Computed values

In experiments on unstrained BaMoO4 (I41/a), the static permittivity is 9.3 (ceramic, microwave frequency). DFT-PBEsol gives scheelite-type BaMoO₄ (I4₁/a, no. 88) (+1.6% uniaxial strain along [100]) a low-frequency dielectric constant of 10.2.
DFT-r2SCAN gives orthorhombic Sc₆AgZn₅ (Cmmm, no. 65) a density of states at the Fermi level of 0.73 per eV per atom.
DFT-r2SCAN predicts that tetragonal PuV₄N₄ (I4/m, no. 87) has a dNN(V–N) of 1.97 angstrom and a dNN(Pu–N) of 2.49 angstrom.
DFT-PBEsol gives tetragonal Cu₃Ge (I4/mmm, no. 139) an enthalpy of formation of -0.01 eV atom⁻¹.